According to r2SCAN+rVV10, a-SiAlBSrOxNy (Si:Al:B:Sr = 58:15:14:13, O:N = 42:58) (remark: a learned potential made the glass) has a harmonic vibrational heat capacity per unit mass at 500 K of 0.863 J/g·K and a harmonic vibrational heat capacity per unit mass at 600 K of 0.921 J/g·K. At the r2SCAN+rVV10 level, a-Zn0.7Sn0.18In0.12O1.24 (remark: a learned potential made the glass) shows a harmonic vibrational heat capacity per unit mass at 500 K of 0.506 J/g·K and a harmonic vibrational heat capacity per unit mass at 600 K of 0.519 J/g·K. According to r2SCAN+rVV10, a-Ga0.5In0.43Zn0.07O1.47 (remark: a learned potential made the glass) has a harmonic vibrational heat capacity per unit mass at 500 K of 0.492 J/g·K and a harmonic vibrational heat capacity per unit mass at 600 K of 0.508 J/g·K. At the r2SCAN+rVV10 level, a-Ta0.6Nb0.3Y0.1O2.4 (remark: a learned potential made the glass) shows a harmonic vibrational heat capacity per unit mass at 500 K of 0.407 J/g·K and a harmonic vibrational heat capacity per unit mass at 600 K of 0.421 J/g·K. According to r2SCAN+rVV10, a-Si–N–H (57 at.% Si, 13 at.% N and 30 at.% H, density 2.088 g/cm³) (remark: a learned potential made the glass) has a harmonic vibrational heat capacity per unit mass at 500 K of 1.06 J/g·K and a harmonic vibrational heat capacity per unit mass at 600 K of 1.11 J/g·K. At the r2SCAN+rVV10 level, a-Hf0.6Mg0.23Ti0.12Si0.05O1.77 (remark: a learned potential made the glass) shows a harmonic vibrational heat capacity per unit mass at 500 K of 0.413 J/g·K and a harmonic vibrational heat capacity per unit mass at 600 K of 0.428 J/g·K. According to r2SCAN+rVV10, amorphous Si56La36Ti8 oxide (remark: a learned potential made the glass) has a harmonic vibrational heat capacity per unit mass at 500 K of 0.599 J/g·K and a harmonic vibrational heat capacity per unit mass at 600 K of 0.628 J/g·K.